r2SCAN+rVV10 gives Si-Al-O glass (cation ratio Si:Al = 95:5) (remark: a learned potential made the glass; the cells have voids) a mass density of 2.24 g/cm^3.
DFT-r2SCAN predicts that the (11-23) face of Ho2Fe3Al (R-3m, no. 166) has an E_vac − EF of 3.45 eV.
r2SCAN+rVV10 with HSE06 band edges gives the V_La defect in La3Cu3Bi4 (I-43d, no. 220) (in the growth that favours it most) a defect formation energy at mid-gap of 2.20 eV.
r2SCAN+U gives Sr2CoSbO6 (C2/m, no. 12) an effective mass of holes in the b direction of 0.55 m0, a mh at 2° to [001] of 1.2 m0 and a mh at 2° to the (100) plane normal of 21 m0.
DFT-HSE06 predicts that F-43m ZnS(110) on Pn-3m Cu2O(110) (remark: this method missed its lab check) has a VBM of the film relative to the substrate of -1.44 eV and a CBM of the film relative to the substrate of 0.02 eV.
DFT-HSE06 gives Ba3Ta6Si4O26 (P-62m, no. 189) a calculated VBM–CBM gap of 4.65 eV.
DFT-r2SCAN predicts that Nd3S4 (I-43d) has a pressure coefficient of the highest-frequency mode of 4.7 cm-1/GPa, a Gruneisen parameter of the highest phonon mode of 1.37, a lowest mode Grüneisen parameter γi, excluding modes below 50 cm-1 of 0.9 and a K0 of 84 GPa.
DFT-r2SCAN predicts that Nb2Se2S (P21/m, no. 11) has an ε″ (interband, 3 eV) of 11 and an ε″ (interband, 5 eV) of 11.
r2SCAN+U shifted to the HSE06 gap predicts that Rb2V3F8 (C2/m, no. 12) has a refractive index in the long-wavelength limit of 1.47, a high-frequency dielectric constant ε∞ of 2.15, a refractive index n (λ = 589 nm) of 1.48, a long-wavelength Δn of 0.006, a birefringence (λ = 589 nm) of 0.007 and an Abbe number (νd) of 60.
DFT-r2SCAN predicts that SnPbSi (Imm2, no. 44) (on the lattice of SnGeSi) has a lowest Γ-point phonon frequency excluding acoustic modes (imaginary reported as negative) of -58.09 1/cm.
r2SCAN+rVV10 gives I41/amd NbBO4(100) on P4mm BaTiO3(110) an ideal work of separation (W_sep) of 2.00 J m-2, a shortest nearest-neighbor distance across the interface of 1.95 Å and an interfacial dipole energy of 1.80 eV.
PBEsol+D3 gives SrAu2GaSn (Imm2, no. 44) a DOS near EF (about ±0.2 eV) of 0.464 states/eV per atom.
r2SCAN+rVV10 gives TiSi2 (010) [Cmcm] deposited on AlInP2 (001) [P-4m2] [zincblende (100)] a shortest nearest-neighbor distance across the interface of 2.47 Å and an interfacial dipole energy of -0.37 eV.
r2SCAN with HSE06 band edges predicts that interstitial O in MgSb2O4 (P42/mbc) has an unpaired-spin count for q = +2 of 0.00, an unpaired-spin count for q = 0 of 0.00, an unpaired-spin count for q = -1 of 1 and an unpaired-spin count for q = -2 of 0.00.
rVV10 gives monochlorogermane (Cmc21, no. 36) a volume per atom of 15.5 A^3/atom.
DFT-r2SCAN predicts that Pt2Cu2Zn7 (Imm2, no. 44) has a width of the hyperbolic region of 0.00 eV and an average interband contribution to Im(ε) in the 800–2500 nm range of 41.